| Crystal | Space group | Case | Functional | Result |
|---|---|---|---|---|
| tetragonal Ba4Sc2Cr4HfV2As2O8 | P4/mmm | u: 6.2, double counting: following, bands: pbesol, kelvin: 600 | PBEsol+DMFT at 600 K with U = 6.2 eV | magnetic ions' share of the states at the poorer edge of the gap by DMFT, taken as 0 if there is no gap or a wide band sets it 0.00 % |
| Y4SnPTe2 | P2/m | - | r²SCAN | lattice constant a 7.421 Å; lattice constant b 4.266 Å; lattice constant c 7.517 Å |
| tetragonal Ti2Fe3Al | P4/mmm | - | PBEsol+DMFT | largest lasting moment of a d shell in the paramagnet 0.274 μB; largest instantaneous moment of a d shell 1.672 μB; mass enhancement of the quasiparticles 1.369 |
| FeRh2Ge | - | (100)-oriented film, about 8 Å thick, orientation given in the ordered crystal's axes, with manganese in place of the outermost iron | HSE06 | net magnetic moment 1.20 μB/atom |
| Li | Fm-3m | - | r²SCAN | mean interband ε2 from 800 to 2500 nm 0.00 |
| tetragonal TmMn2Ge2 | I4/mmm | - | r²SCAN | largest spin moment within a sphere without 4f moments 3.46 μB |
| La2ScAlS6 | P21/c | at 600 K | r²SCAN | lattice thermal conductivity (a) 1.2 W/(m K); lattice thermal conductivity (b) 1.3 W/(m K); lattice thermal conductivity (c) 1.5 W/(m K) |
| monoclinic Sr2Cu2TeO6Br2 | P21/c | - | r²SCAN | Neel temperature 56 K; mean field temperature 156 K; Curie Weiss temperature -144 K; magnon bandwidth 90 meV; fastest magnon speed 30 km/s |
| tetragonal BaCoF4 | I4/mcm | - | r2SCAN+U | electron mass (in the ab plane) 5.8 m_e; electron mass (along c) 4.2 m_e |
| tetragonal ordered HgSn0.5Ge0.5As2 | I-4 | - | HSE06 | theoretical band gap 0.00 eV |
| chloraluminite (AlCl3·6H2O) | - | - | r2SCAN+rVV10 | electrons per atom (filled shells, Cl 3p) 5.6; band centre from the valence band top (filled shells, Cl 3p) -0.78 eV |
| monoclinic CsHTe | P21/m | - | PBEsol | theoretical smallest direct gap 2.412 eV |